Calculated properties

When double perovskite InAgCs₂F₆ is calculated with DFT (PBEsol), the unit cell volume is 732.3 Å³ and the number of atoms in the cell is 40.

We ran DFT (PBEsol) on Ag₃H₂F in I4/mmm, no. 139 and found that its unit cell volume is 150.6 Å³, its number of atoms in the cell is 12 and its volume per atom is 12.55 Å³.

We ran r2SCAN meta-GGA on TlLa₂Te in Cmcm, no. 63 and found that its unit cell volume is 541.5 Å³ and its number of formula units Z is 4.

We ran r2SCAN+D3(BJ) on ReSc₂O₅ in P4/n, no. 85 and found that its unit cell volume (Z = 4) is 349.2 Å³.

When Au₂GeS₃ in Fdd2, no. 43 is calculated with DFT (PBEsol), the unit cell volume (Z = 16) is 2059 Å³.

We ran PET-OMAD-S (machine-learned potential) on Al₂Y₃BN₆ in P3m1, no. 156 and found that its unit cell volume is 161.3 Å³ and its number of atoms in the cell is 12.

We ran MACE-MPA-0 (machine-learned potential) on PdRhLaSbAs in P4/nmm, no. 129 and found that its unit cell volume (10 atoms) is 209.5 Å³.

We ran r2SCAN meta-GGA on Zn₄PdY in R3m, no. 160 and found that its unit cell volume (hexagonal axes) is 298.3 Å³ and its number of formula units Z is 3.

We ran r2SCAN meta-GGA on ScHfRu2 in Fm-3m and found that its unit cell volume (Z = 4) is 264.0 Å³ and its volume per atom is 16.50 Å³.

We ran r2SCAN meta-GGA on NiMo₈Zr₁₈Si in P6̄m2, no. 187 and found that its unit cell volume (28 atoms) is 571.5 Å³ and its volume per atom is 20.41 Å³.

We ran DFT (PBE) on Al₂GaAs₂Sb in I4̄m2, no. 119 and found that its unit cell volume is 309.7 Å³ and its number of formula units Z is 2.

When AlCuSTe in Cc, no. 9 is calculated with r2SCAN meta-GGA, the unit cell volume is 359.4 Å³ and the number of formula units Z is 4.

When NiCu₃Ca₂As₄ in P4̄m2, no. 115 is calculated with PET-OMat-S (machine-learned potential), the unit cell volume (10 atoms) is 176.2 Å³.

When HgCu₂GeS₄ in Ama2, no. 40 is calculated with DFT (PBEsol), the unit cell volume (Z = 4) is 632.4 Å³ and the volume per atom is 19.76 Å³.

When TiLaN₂ in P4/nmm, no. 129 is calculated with r2SCAN+rVV10, the unit cell volume is 113.9 Å³, the number of atoms in the cell is 8 and the volume per atom is 14.24 Å³.

We ran PBEsol+D3(BJ) on C₁₀Br₈ in P2₁/c, no. 14 and found that its unit cell volume (Z = 2) is 684.2 Å³ and its volume per atom is 19.00 Å³.

We ran PET-MAD-S 1.6 (machine-learned potential) on NbZrSr₂O₆ in P4/mmm, no. 123 and found that its unit cell volume is 137.2 Å³, its number of formula units Z is 1 and its volume per atom is 13.72 Å³.

When La₂CaSi₂ in P4/mbm, no. 127 is calculated with r2SCAN+rVV10, the unit cell volume (Z = 2) is 274.1 Å³ and the volume per atom is 27.41 Å³.

When thortveitite-type Sc2Ge2O7 in C2/m is calculated with DFT (PBEsol), the unit cell volume is 273.9 Å³ and the number of formula units Z is 2.

We ran r2SCAN+D3(BJ) on antimonyl chloride in P4/nmm, no. 129 and found that its unit cell volume is 105.4 Å³ and its number of atoms in the cell is 6.

We ran r2SCAN+rVV10 on Zn₂Ba₃P₄ in C2/m, no. 12 and found that its unit cell volume (18 atoms) is 459.4 Å³.

We ran PET-MAD-S 1.6+D3(BJ) (machine-learned potential) on Zn₂HgCdSe₄ in R3m, no. 160 and found that its unit cell volume (hexagonal axes) is 610.8 Å³, its number of formula units Z is 3 and its volume per atom is 25.45 Å³.

We ran DFT (PBEsol) on HfRh5 in Cmmm and found that its unit cell volume is 172.8 Å³ and its number of formula units Z is 2.

We ran r2SCAN meta-GGA on Al₂Ag₂STe₂Se in C2, no. 5 and found that its unit cell volume (16 atoms) is 424.6 Å³ and its volume per atom is 26.54 Å³.